We ran MACE-MPA-0 (machine-learned potential) on Sr₂Rh₄NiP₃ (#115) and found that its volume of the unit cell is 170.6 Å³ and its number of formula units Z is 1. We ran DFT (LDA) on wurtzite magnesium telluride and found that its volume of the unit cell (Z = 2) is 131.7 Å³. When A15 Ti₃Pd is calculated with HISS, the volume of the unit cell is 126.9 Å³ and the number of formula units Z is 2. When chalcopyrite silver indium sulfide is calculated with optB88-vdW, the volume of the unit cell is 407.5 Å³ and the number of atoms in the cell is 16. When B1 rubidium chloride is calculated with DFT (LDA), the volume of the unit cell is 259.0 Å³, the number of atoms in the cell is 8 and the volume per atom is 32.38 Å³. We ran DFT-PBE on defect chalcopyrite cadmium gallium selenide and found that its volume of the unit cell is 380.6 Å³ and its number of atoms in the cell is 14. When copper indium oxide (CuInO₂) (#156) is calculated with AM05, the volume of the unit cell is 54.87 Å³ and the number of formula units Z is 1. When Mn₃Al (#225) is calculated with DFT-PBEsol (remark: not the ground state), the volume of the unit cell (16 atoms) is 177.5 Å³. We ran DFT (r2SCAN) on MgYCuZn (#216) and found that its volume of the unit cell is 300.7 Å³ and its number of atoms in the cell is 16. We ran DFT-PBEsol on MgAgAs-type ErPtSb and found that its volume of the unit cell (Z = 4) is 277.4 Å³ and its volume per atom is 23.11 Å³. When Ca₄ScZn₅ (#123) is calculated with DFT (r2SCAN), the volume of the unit cell is 230.0 Å³, the number of atoms in the cell is 10 and the volume per atom is 23.00 Å³. When In₂GaBP₄ (#121) is calculated with hybrid DFT (HSE06), the volume of the unit cell (16 atoms) is 322.0 Å³ and the volume per atom is 20.12 Å³. When GdGaAl₃ (#42) is calculated with PET-OMat-S (machine-learned potential), the volume of the unit cell is 397.8 Å³, the number of formula units Z is 4 and the volume per atom is 19.89 Å³. We ran DFT-PBEsol on Ti₄Mo (#87) and found that its volume of the unit cell (Z = 2) is 162.2 Å³. When TiSSe (P-3m1) is calculated with GFN1-xTB (tight binding) (remark: doubtful: it relaxed to a cell whose proportions differ from the given one's by over 8%), the volume of the unit cell is 109.2 Å³ and the number of atoms in the cell is 6. When SrV₂As₂ (#139) is calculated with DFT (r2SCAN), the volume of the unit cell is 206.1 Å³ and the number of atoms in the cell is 10. We ran DFT (r2SCAN) on lead pyrotantalate (Pb₂Ta₂O₇) (#5) and found that its volume of the unit cell is 910.8 Å³ and its number of formula units Z is 6. When phosphorus pentasulfide (P₄S₁₀) (#2) is calculated with r²SCAN+D4, the volume of the unit cell is 710.4 Å³, the number of atoms in the cell is 28 and the volume per atom is 25.37 Å³. When Al3InBP5 (Cm) is calculated with DFT (r2SCAN), the volume of the unit cell is 388.1 Å³, the number of formula units Z is 2 and the volume per atom is 19.41 Å³. When BaSrN6Cl2 (Pm) is calculated with DFT (r2SCAN), the volume of the unit cell is 182.3 Å³ and the number of formula units Z is 1. When A15 V₃Co is calculated with DFT-PBEsol, the volume of the unit cell (8 atoms) is 96.50 Å³ and the volume per atom is 12.06 Å³. When Bi4Cu4O4S5 (I4/mmm) is calculated with r²SCAN+rVV10, the volume of the unit cell (Z = 2) is 569.8 Å³. When Al₃As₂Sb (#119) is calculated with DFT (r2SCAN), the volume of the unit cell (Z = 2) is 299.6 Å³. We ran r²SCAN-L on BaInGa₃ (#119) and found that its volume of the unit cell (10 atoms) is 244.4 Å³.